DFT results

NbMo3N4 (space group P2/m) by SCAN → unit cell volume 81.62 Å³, number of formula units Z 1
Hf2Be2PbTe2 (space group Cmmm) by r2SCAN+rVV10 → unit-cell volume 285.5 Å³, number of atoms in the cell 14
1T-PtS2 by rVV10 → volume of the conventional unit cell (Z = 1) 57.29 Å³, volume per atom 19.10 Å³
TaCo (space group Pm-3m) by r²SCAN (remark: not the ground state) → unit cell volume 28.99 Å³, number of formula units Z 1
SrCl2 (space group Pnma) by r²SCAN → volume of the conventional unit cell 361.8 Å³, number of formula units Z 4
Na2ZnSn2S6 (space group Fdd2) by r²SCAN → cell volume V 2269 Å³, number of atoms in the cell 88
TiSi (space group Cmmm) by LDA → volume of the conventional unit cell (4 atoms) 55.27 Å³
CsRbK2Ca4As4 (space group I4mm) by r²SCAN → volume of the unit cell 838.1 Å³, number of formula units Z 2
MoPt2 (space group Immm) by r²SCAN → unit cell volume (6 atoms) 90.62 Å³, volume per atom 15.10 Å³
CoGa2O4 (space group P4122) by r2SCAN+U → volume of the unit cell 287.3 Å³, number of atoms in the cell 28
Ti2MoS5Se (space group Cm) by SCAN+rVV10 → unit cell volume (Z = 2) 344.3 Å³
Li2NbCoAs2 (space group P-4m2) by r²SCAN → cell volume V (Z = 1) 98.52 Å³